Calculated properties

MnTi₄V [C2/m, No. 12] was studied in r2SCAN + spin-orbit coupling, where its orbital moments (spins along b, V) equals -0.019 μB. LaCo3Zn2 [P6/mmm] was studied in r2SCAN + spin-orbit coupling, where its orbital moments (spins along c, Co) equals 0.082 μB and its orbital moments (spins along a, Co) equals 0.079 μB. Ti2Co2Pt2ZnAl [P-4m2] was studied in r2SCAN + spin-orbit coupling, where its orbital moments (spins along a, Pt) equals 0.003 μB. Within r2SCAN + spin-orbit coupling, (NH4)2NaCrF6 [Fm-3m] is found to have an orbital moments (spins along a, Cr) of -0.025 μB. Fe₃GaGe₂ [P6/mmm, No. 191] was studied in r2SCAN + spin-orbit coupling, where its orbital moments (spins along c, Fe) equals 0.050 μB. Ir₂NiV [R-3m, No. 166] was studied in r2SCAN + spin-orbit coupling, where its orbital moments (spins along c, Ir) equals 0.001 μB and its orbital moments (spins along a, Ir) equals 0.002 μB. Within r2SCAN + spin-orbit coupling, CrMnP₂Sr [I-4m2, No. 119] is found to have an orbital moments (spins along c, Cr) of -0.017 μB. Ca₂FeMnO₅ [Pnma, No. 62] was studied in r2SCAN + spin-orbit coupling, where its orbital moments (spins along b, Mn) equals -0.023 μB. CoGe₂MnSc [I-4m2, No. 119] was studied in r2SCAN + spin-orbit coupling, where its orbital moments (spins along c, Co) equals 0.039 μB and its orbital moments (spins along a, Co) equals 0.049 μB. Within r2SCAN + spin-orbit coupling, Ac₂CrMgO₆ [P2₁/c, No. 14] is found to have an orbital moments (spins along b, Cr) of -0.007 μB. Ni₃Pd₃Pt [R-3, No. 148] was studied in r2SCAN + spin-orbit coupling, where its orbital moments (spins along c, Ni) equals 0.056 μB, its orbital moments (spins along c, Pt) equals 0.120 μB, its orbital moments (spins along a, Ni) equals 0.048 μB and its orbital moments (spins along a, Pt) equals 0.109 μB. Co₂GaLa₂ [P4/mbm, No. 127] was studied in r2SCAN + spin-orbit coupling, where its orbital moments (spins along c, La) equals -0.002 μB, its orbital moments (spins along c, Co) equals 0.072 μB and its orbital moments (spins along a, Co) equals 0.074 μB. Within r2SCAN + spin-orbit coupling, FePZr [Pnma, No. 62] is found to have an orbital moments (spins along b, Zr) of -0.001 μB and an orbital moments (spins along a, Fe) of 0.054 μB. Within r2SCAN + spin-orbit coupling, NbVFe4 [F-43m] is found to have an orbital moments (spins along a, Nb) of -0.028 μB, an orbital moments (spins along a, V) of -0.067 μB and an orbital moments (spins along a, Fe) of 0.054 μB. Within r2SCAN + spin-orbit coupling, Ta3FeN [Cmcm] is found to have an orbital moments (spins along a, Fe) of 0.093 μB and an orbital moments (spins along b, Fe) of 0.096 μB. CrNiRh₂ [P4/mmm, No. 123] was studied in r2SCAN + spin-orbit coupling, where its orbital moments (spins along c, Ni) equals 0.061 μB, its orbital moments (spins along a, Cr) equals 0.000 μB and its orbital moments (spins along a, Ni) equals 0.046 μB. Co2Ni5 [C2/c] was studied in r2SCAN + spin-orbit coupling, where its orbital moments (spins along b, Co) equals 0.070 μB. Ni₄PdPt [C2/m, No. 12] was studied in r2SCAN + spin-orbit coupling, where its orbital moments (spins along b, Pt) equals 0.107 μB. V3CoNi2 [P4/mmm] was studied in r2SCAN + spin-orbit coupling, where its orbital moments (spins along c, Ni) equals 0.003 μB and its orbital moments (spins along a, Ni) equals 0.005 μB. Within r2SCAN + spin-orbit coupling, CrF₃In [C2/m, No. 12] is found to have an orbital moments (spins along [0.35 0 1], Cr) of -0.037 μB. CaCo₃Ga₂ [P6/mmm, No. 191] was studied in r2SCAN + spin-orbit coupling, where its orbital moments (spins along c, Co) equals 0.086 μB and its orbital moments (spins along a, Co) equals 0.071 μB. Within r2SCAN + spin-orbit coupling, NbMn4Pt15 [P4/mmm] is found to have an orbital moments (spins along c, Nb) of 0.004 μB and an orbital moments (spins along a, Nb) of 0.004 μB. Within r2SCAN + spin-orbit coupling, CoNi₆Zn [P4/mmm, No. 123] is found to have an orbital moments (spins along c, Co) of 0.071 μB and an orbital moments (spins along a, Co) of 0.074 μB. Within r2SCAN + spin-orbit coupling, O3-sodium chromium oxide is found to have an orbital moments (spins along [0.50 1 −0.01], Cr) of -0.022 μB.